Calculations on cubic caesium bismuthide (#225) with SCAN yield a volume of the conventional unit cell of 810.4 Å³ and a number of formula units Z of 4.
With r2SCAN+rVV10, we obtain for NaLi2BiS3 (P3m1) a volume of the conventional unit cell of 288.5 Å³, a number of atoms in the cell of 14 and a volume per atom of 20.61 Å³.
With LDA, we obtain for trigonal In2NAs (#156) a volume of the conventional unit cell of 83.46 Å³ and a number of formula units Z of 1.
With EAM (force field), we obtain for hexagonal CoCu2 (#189) a volume of the conventional unit cell of 107.3 Å³ and a number of atoms in the cell of 9.
Calculations on rhombohedral Hf2TiS3Se3 (#146) with rev-vdW-DF2 yield a volume of the conventional unit cell (hexagonal axes) of 603.4 Å³ and a number of formula units Z of 3.
With SevenNet-l3i5 (machine-learned potential), we obtain for tetragonal HgBa2CuO4 (#123) a volume of the conventional unit cell of 151.4 Å³, a number of formula units Z of 1 and a volume per atom of 18.93 Å³.
Calculations on D022 vanadium trialuminide with PBEsol yield a volume of the conventional unit cell (8 atoms) of 115.2 Å³.
Calculations on hexagonal Ta4SnC2P (#187) with HSEsol yield a volume of the conventional unit cell (8 atoms) of 113.7 Å³.
Calculations on hexagonal InAsS2 (#187) with rVV10 yield a volume of the conventional unit cell of 97.85 Å³ and a number of atoms in the cell of 4.
With r²SCAN, we obtain for orthorhombic Na2MgCuH5 (#36) a volume of the conventional unit cell of 410.8 Å³ and a number of formula units Z of 4.
With r²SCAN, we obtain for trigonal Al2C (#147) a volume of the conventional unit cell of 927.4 Å³, a number of atoms in the cell of 72 and a volume per atom of 12.88 Å³.
Calculations on rhombohedral Y2Ni2BiSb (#160) with MACE-MPA-0 (machine-learned potential) yield a volume of the conventional unit cell (hexagonal axes) of 400.8 Å³ and a number of formula units Z of 3.
With PBEsol, we obtain for Ta2NbN3 (P-6m2) a volume of the conventional unit cell of 127.2 Å³, a number of formula units Z of 2 and a volume per atom of 10.60 Å³.
Calculations on LiYMgWN4 (Pc) with PBEsol yield a volume of the conventional unit cell of 213.8 Å³ and a number of atoms in the cell of 16.
With PBE, we obtain for LaZnSbO (P4/nmm) a volume of the conventional unit cell of 173.9 Å³ and a number of atoms in the cell of 8.
With LDA, we obtain for tetragonal Zn2InGa (#123) a volume of the conventional unit cell of 69.37 Å³ and a number of formula units Z of 1.
With MACE-MPA-0 (machine-learned potential), we obtain for tetragonal BaCaTiO4 (#107) a volume of the conventional unit cell of 200.9 Å³, a number of formula units Z of 2 and a volume per atom of 14.35 Å³.
Calculations on hexagonal WSbBr (#187) with rev-vdW-DF2 yield a volume of the conventional unit cell of 133.1 Å³ and a number of atoms in the cell of 6.
With PBEsol, we obtain for Heusler MnRh2Ge a volume of the conventional unit cell of 215.5 Å³ and a number of formula units Z of 4.
With EAM (force field), we obtain for tetragonal NiAgCu2 (#123) a volume of the conventional unit cell of 53.31 Å³ and a number of atoms in the cell of 4.
Calculations on Cs2RbCdF6 (C2/m) with HISS yield a volume of the conventional unit cell of 429.7 Å³, a number of formula units Z of 2 and a volume per atom of 21.49 Å³.
Calculations on orthorhombic TaVN2 (#25) with HSE06 yield a volume of the conventional unit cell of 38.29 Å³ and a number of atoms in the cell of 4.
Calculations on tetragonal Rb4SbBr (#123) with r2SCAN+rVV10 yield a volume of the conventional unit cell (Z = 1) of 296.4 Å³.
With r²SCAN, we obtain for tetragonal LaNiGa3 (#107) a volume of the conventional unit cell of 187.3 Å³ and a number of atoms in the cell of 10.
Calculations on monoclinic BiSc2O5 (#14) with r2SCAN+rVV10 yield a volume of the conventional unit cell of 803.2 Å³ and a number of formula units Z of 8.
Calculations on tetragonal SrPd2SiAs (#107) with MS1 yield a volume of the conventional unit cell (Z = 2) of 189.4 Å³.
With r²SCAN, we obtain for Fe2Si (P-62m) a volume of the conventional unit cell of 103.8 Å³ and a number of formula units Z of 3.
Calculations on rhombohedral ZnGeTi2O6 (#146) with PBE yield a volume of the conventional unit cell (hexagonal axes) of 341.2 Å³, a number of formula units Z of 3 and a volume per atom of 11.37 Å³.
Calculations on orthorhombic KNa2AuO2 (#58) with r2SCAN50+SOC yield a volume of the conventional unit cell (12 atoms) of 208.0 Å³.
With r²SCAN, we obtain for cubic ScAu2Cd (#225) a volume of the conventional unit cell of 301.3 Å³ and a number of atoms in the cell of 16.
With PBE, we obtain for FeSi-type RuSi (P213) a volume of the conventional unit cell of 106.1 Å³, a number of atoms in the cell of 8 and a volume per atom of 13.26 Å³.
With PBEsol, we obtain for CoCu5 (C2/m) a volume of the conventional unit cell (12 atoms) of 134.2 Å³ and a volume per atom of 11.18 Å³.